{"formula": "Na2CuAlAs2", "sg": "Pmc21", "xc": "hybrid DFT (HSE06)", "unit cell volume (Z = 2) [Å³]": 262.6}
{"formula": "NbSiS2Br6", "sg": "P-1", "xc": "r²SCAN+D4", "unit cell volume (Z = 2) [Å³]": 626.8, "volume per atom [Å³]": 31.34}
{"formula": "TaNi3Cu3Ga", "sg": "Pmmm, no. 47", "xc": "DFT-PBEsol", "unit cell volume [Å³]": 96.03, "number of atoms in the cell": 8, "volume per atom [Å³]": 12.00}
{"formula": "Ca3AgAu2In3", "sg": "P-62m, no. 189", "xc": "DFT (r2SCAN)", "unit cell volume (9 atoms) [Å³]": 214.9}
{"formula": "RhPt3", "sg": "Pmmn, no. 59", "xc": "DFT-PBEsol", "unit cell volume (8 atoms) [Å³]": 117.9, "volume per atom [Å³]": 14.74}
{"formula": "Mg2Pd3Zn3", "sg": "Pmmm", "xc": "DFT (r2SCAN)", "unit cell volume [Å³]": 119.1, "number of formula units Z": 1}
{"formula": "InGa6As7", "sg": "R3m, no. 160", "xc": "PET-OMat-S (machine-learned potential)", "unit cell volume (hexagonal axes, Z = 3) [Å³]": 1035}
{"formula": "Ba2CuP2", "sg": "Cmc21", "xc": "DFT (r2SCAN)", "unit cell volume (Z = 4) [Å³]": 589.3, "volume per atom [Å³]": 29.47}
{"formula": "sodium hydride", "sg": "P63/mmc, no. 194", "xc": "DFT-PBEsol", "unit cell volume [Å³]": 55.75, "number of atoms in the cell": 4, "volume per atom [Å³]": 13.94}
{"formula": "W2TaVC4", "sg": "R-3m, no. 166", "xc": "hybrid DFT (HSE06)", "unit cell volume (hexagonal axes) [Å³]": 241.3, "number of atoms in the cell": 24, "volume per atom [Å³]": 10.05}
{"formula": "LiTlCdSe3", "sg": "Cm, no. 8", "xc": "r²SCAN+rVV10", "unit cell volume [Å³]": 327.0, "number of formula units Z": 2}
{"formula": "InB3SbAs3", "sg": "Pm", "xc": "DFT-PBEsol", "unit cell volume [Å³]": 141.6, "number of formula units Z": 1}
{"formula": "LiInAsCl", "sg": "P-6m2, no. 187", "xc": "PET-MAD-S 1.6 (machine-learned potential)", "unit cell volume (Z = 1) [Å³]": 109.3, "volume per atom [Å³]": 27.33}
{"formula": "ScIn2GaN4", "sg": "Pmm2, no. 25", "xc": "hybrid DFT (HSE06)", "unit cell volume [Å³]": 91.65, "number of formula units Z": 1, "volume per atom [Å³]": 11.46}
{"formula": "Ba6MgZnO8", "sg": "R32, no. 155", "xc": "r²SCAN+rVV10", "unit cell volume (hexagonal axes, 48 atoms) [Å³]": 887.0, "volume per atom [Å³]": 18.48}
{"formula": "In2B2AsP3", "sg": "P3m1", "xc": "DFT (LDA)", "unit cell volume [Å³]": 138.0, "number of atoms in the cell": 8}
{"formula": "Ti2TaPd", "sg": "P4/mmm", "xc": "DFT-PBEsol", "unit cell volume (4 atoms) [Å³]": 63.97, "volume per atom [Å³]": 15.99}
{"formula": "Sc3HfO", "sg": "Cm, no. 8", "xc": "DFT-PBEsol", "unit cell volume (Z = 4) [Å³]": 364.7, "volume per atom [Å³]": 18.23}
{"formula": "In4SbAs3", "sg": "Pm-3m", "xc": "hybrid DFT (HSE06)", "unit cell volume [Å³]": 194.0, "number of formula units Z": 1}
{"formula": "KTlAl2O4", "sg": "R-3m, no. 166", "xc": "DFT (r2SCAN)", "unit cell volume (hexagonal axes, 48 atoms) [Å³]": 783.8}
{"formula": "W2Re", "sg": "Cmmm, no. 65", "xc": "MACE-MPA-0 (machine-learned potential)", "unit cell volume (12 atoms) [Å³]": 187.4}
{"formula": "Lu2ScF9", "sg": "R-3, no. 148", "xc": "DFT (r2SCAN)", "unit cell volume (hexagonal axes) [Å³]": 474.8, "number of formula units Z": 3}
{"formula": "americium", "sg": "Fm-3m, no. 225", "xc": "DFT (r2SCAN)", "unit cell volume [Å³]": 135.0, "number of atoms in the cell": 4}
{"formula": "Cs3Br2I", "sg": "P-3m1", "xc": "DFT (r2SCAN)", "unit cell volume (Z = 1) [Å³]": 313.2, "volume per atom [Å³]": 52.19}